DFT results

DFT-HSE06 predicts that the Vac(Cd)–Vac(Cd) complex in CdTe (remark: v_Cd–v_Cd(0) can rearrange into a lower defect; the host may rearrange around v_Cd–v_Cd(0); v_Cd–v_Cd can rearrange into a lower defect) has a binding energy (positive if they attract) (Fermi level at the valence band's top) of 1.07 eV, a binding energy (positive if they attract) (Fermi level at mid-gap) of 0.21 eV and a binding energy (positive if they attract) (between neutral defects) of 1.07 eV.
DFT-r2SCAN predicts that NaAgFe2S4 (space group P21) has a volume of 21.1 Å³/atom.
r2SCAN+U gives FeAlTiO5 (space group Cmc21) a bulk modulus of 201 GPa.
DFT-r2SCAN predicts that Bi3VO7 (space group P-1) has a bulk modulus of 36 GPa.
DFT-r2SCAN predicts that Ba3Ag2Ge2 (space group C2/m) has an interband ε2 (3 eV) of 8.6 and an interband ε2 (5 eV) of 5.3.
DFT-HSE06 predicts that Li2Sc2HfS6 (space group C2/m) has a calculated least direct gap of 2.92 eV, a calculated band gap with spin-orbit coupling of 2.30 eV and a calculated least direct gap with spin-orbit coupling of 2.91 eV.
r2SCAN with HSE06 band edges predicts that Ni on Mg's site in CuMg2InS4 (space group I-42m) (remark: further charges may be stable) has an emission width at 300 K (electron capture at charge +1) of 0.26 eV.
AM05 gives antifluorite Na2Se a calculated band gap of 2.14 eV.
DFT-r2SCAN gives CsNpNbO6 (space group Imma) an electron density of states mass of 1.9 m_e, an effective density of conduction states at 300 K of 6.4e+19 per cm³, a distance to the next conduction band of its spin of 0.02 eV, a hole density of states mass of 39 m_e, an effective density of valence states at 300 K of 6.2e+21 per cm³ and a distance to the next valence band of its spin of 0.00 eV.
DFT-r2SCAN gives ordered Zn2Zr0.5Ti0.5O4 (space group C2/m) a bulk over shear modulus of 2.69, a longitudinal sound speed of 6.72 km/s, a transverse sound speed of 3.35 km/s, a mean sound speed of 3.76 km/s, a Debye temperature of 499 K and a minimum lattice thermal conductivity of 1.5 W/(m K).
DFT-r2SCAN gives Mn4As6S3 (space group R3m) a bulk modulus of 50 GPa.
DFT-HSE06 predicts that an Ir(Hf) center in HfO2 glass (site-averaged) (remark: this method failed its lab check; a learned potential made the glass) has a transition level above valence band (-2/-3) of 3.70 eV, a transition level below conduction band (-2/-3) of 1.91 eV, a transition level above valence band (-1/-3) of 3.74 eV and a transition level below conduction band (-1/-3) of 1.88 eV.
r2SCAN+rVV10 predicts that Te-Ge glass (17 at.% Ge, balance Te) (remark: a learned potential made the glass) has a harmonic heat capacity (100 K) of 0.174 J/(g K), a harmonic heat capacity (150 K) of 0.192 J/(g K), a harmonic heat capacity (200 K) of 0.200 J/(g K), a harmonic heat capacity (250 K) of 0.204 J/(g K), a harmonic heat capacity (300 K) of 0.206 J/(g K) and a harmonic heat capacity (400 K) of 0.208 J/(g K).
r2SCAN+rVV10 and HSE06 gives CaMn2Sb2 (space group P-3m1) a static permittivity of 13.8.
DFT-r2SCAN gives BaPbO3 (space group Imma) a hole mass (along a) of 0.44 m_e, a hole mass (along c) of 0.99 m_e and a hole mass (along b) of 6.3 m_e.
DFT-r2SCAN gives ScPt2Zn2 (space group P21/m) a permittivity at 633 nm (ε1) of -0.82 and a permittivity at 633 nm (ε2) of 16.